{"compound": "PtCo2", "space_group": "Pnma", "system": "neutral missing Pt atom, 24-atom cell, Co-rich", "method": "GGA-PBEsol", "formation energy E_f [eV]": 2.20}
{"compound": "Ni6Ti2HfMg3", "space_group": "Cmmm", "method": "HSE", "calculated bandgap [eV]": 0.00}
{"compound": "LiRb2SbS4", "space_group": "Fddd", "method": "r²SCAN+rVV10", "principal EFG component Vzz at the Rb site [×10²¹ V/m²]": 4.56, "asymmetry parameter η of the Rb EFG tensor": 0.33, "absolute value of the nuclear quadrupole coupling constant of rubidium [MHz]": 14.7, "position of the highest-frequency peak in the rubidium NQR spectrum [MHz]": 7.49, "principal EFG component Vzz at the Li site [×10²¹ V/m²]": 0.07, "asymmetry parameter η of the Li EFG tensor": 0.75}
{"compound": "Ga3AuNb2", "space_group": "P63/mmc", "method": "r²SCAN", "imaginary part of the interband dielectric function at 0.5 eV": 48, "imaginary part of the interband dielectric function at 0.75 eV": 46, "imaginary part of the interband dielectric function at 1 eV": 35, "imaginary part of the interband dielectric function at 1.25 eV": 31, "imaginary part of the interband dielectric function at 1.5 eV": 28, "imaginary part of the interband dielectric function at 2 eV": 25}
{"compound": "GaRb7P8O24", "space_group": "P1", "method": "r²SCAN+rVV10", "modulus of rigidity [GPa]": 12, "elastic modulus (E) [GPa]": 32}
{"compound": "Mn2GdGe2", "space_group": "I4/mmm", "method": "r²SCAN", "imaginary part of the interband dielectric function at 3 eV": 14, "imaginary part of the interband dielectric function at 5 eV": 8.9}
{"compound": "Cu2HfAs2", "space_group": "P-3m1", "method": "r²SCAN", "heat of formation [eV atom⁻¹]": -0.49}
{"compound": "Heusler SnHgBa2", "system": "(111) facet, another cut", "method": "r²SCAN+rVV10", "surface energy γ [J m⁻²]": 0.57}
{"compound": "K4Ti3S14", "space_group": "C2/c", "method": "r²SCAN shifted to the HSE06 gap", "calculated absorption onset relative to the band gap [eV]": 0.00, "E_onset (direct absorption, α = 10/μm) [eV]": 2.35, "absorption coefficient at 589 nm from direct transitions [per μm]": 0.00, "maximum theoretical PV efficiency for a 0.5-micrometer-thick absorber (direct absorption only) [%]": 17.5}
{"compound": "WV6Ti", "space_group": "Amm2", "method": "r²SCAN", "calculated bandgap [eV]": 0.00}
{"compound": "InYb3C", "space_group": "Pm-3m", "method": "GAM", "atomic volume [A^3/atom]": 26.4}
{"compound": "amorphous LaAlO3", "system": "interstitial Ti atom, mean over sites", "method": "HSE", "remark": "this method missed its lab check; a learned potential made the glass", "unrelaxed charge transition level from E_VBM, +1 → +2 in the +1 geometry [eV]": 2.81, "E_CBM − ε_vert(+1→+2) [eV]": 2.47, "unrelaxed charge transition level from E_VBM, 0 → +1 in the 0 geometry [eV]": 3.65, "E_CBM − ε_vert(0→+1) [eV]": 1.64}
{"compound": "Al3Y9O2", "space_group": "P-3m1", "method": "r²SCAN", "Y 4d projected DOS at the Fermi level (states/eV per Y atom)": 0.84, "Al 3p projected DOS at the Fermi level (states/eV per Al atom)": 0.11, "O 2p projected DOS at the Fermi level (states/eV per O atom)": 0.067}
{"compound": "MnScAgCl6", "space_group": "P312", "method": "GGA-PBEsol", "remark": "without LO-TO splitting", "maximum zone-center phonon frequency (no LO-TO splitting) [cm-1]": 294}
{"compound": "ML molybdenum disulfide contacted by tantalum nitride (100)", "method": "r²SCAN+rVV10", "out-of-plane spacing between the 2D layer and the electrode [Å]": 2.67, "contact work function [eV]": 3.14, "vacuum level change (sheet-covered minus bare surface) [eV]": 1.42}
{"compound": "Al10Fe2Y", "space_group": "Cmcm", "system": "(100) facet, no spin", "method": "DFT-LDA", "surface energy γ [J m⁻²]": 1.47}
{"compound": "gallium phosphide (110) deposited on neodymium gallate (100)", "method": "r²SCAN+rVV10 with HSE06 band edges", "remark": "4f levels left out", "VBO (film relative to the substrate) [eV]": 3.48, "CBO (film relative to the substrate) [eV]": 0.0197}
{"compound": "Cu2CoSc4", "space_group": "Cmmm", "method": "r²SCAN", "average net Bader charge per Sc atom [e]": 1.39, "average net Bader charge per Co atom [e]": -1.93, "average net Bader charge per Cu atom [e]": -1.81}
{"compound": "trinickel boride (001)/Cu2CdSiS4(110) junction", "method": "r²SCAN+rVV10", "minimum atom–atom distance between film and substrate [Å]": 2.12, "interfacial dipole energy [eV]": 0.24}
{"compound": "C12H9ClFNO3", "space_group": "P-1", "method": "r²SCAN+rVV10", "average QTAIM atomic volume of C [Å3]": 8.3, "average QTAIM atomic volume of H [Å3]": 5.6, "average QTAIM atomic volume of O [Å3]": 17.6, "average QTAIM atomic volume of N [Å3]": 10.9, "average QTAIM atomic volume of Cl [Å3]": 28.2, "average QTAIM atomic volume of F [Å3]": 14.6}
{"compound": "U2RuC2", "space_group": "I4/mmm", "method": "r²SCAN", "D(EF) with spin-orbit interaction [per eV per atom]": 0.49}
{"compound": "Ti3VC2P2", "space_group": "P-3m1", "system": "+3.6% uniaxial strain along [0001]", "method": "MACE-MPA-0 (machine-learned potential)", "elastic strain energy [meV per atom]": 11.05, "uniaxial stress (tension positive) [GPa]": 8.175}
{"compound": "C10H22O2Sn", "space_group": "P-1", "method": "r²SCAN+rVV10", "44 component of the elastic stiffness tensor in Voigt notation [GPa]": 8.1, "55 component of the elastic stiffness tensor in Voigt notation [GPa]": 6.0, "66 component of the elastic stiffness tensor in Voigt notation [GPa]": 3.5, "14 component of the elastic stiffness tensor in Voigt notation [GPa]": 1.4, "15 component of the elastic stiffness tensor in Voigt notation [GPa]": 0.0, "16 component of the elastic stiffness tensor in Voigt notation [GPa]": 0.7}
{"compound": "Ru10Nb3Hf3B4", "space_group": "Amm2", "method": "r²SCAN", "Drude plasma energy ħΩ_p [eV]": 2.22, "rms Fermi velocity ⟨v_F²⟩^(1/2) [×10⁵ m/s]": 3.48, "product of resistivity and mean free path [×10⁻¹⁶ Ω m²]": 36.2, "lowest free-carrier plasma energy [eV]": 1.86, "Drude plasma energy (maximum over directions) [eV]": 2.78, "resistivity scaling figure of merit ρλ for the best axis [×10⁻¹⁶ Ω m²]": 22.1}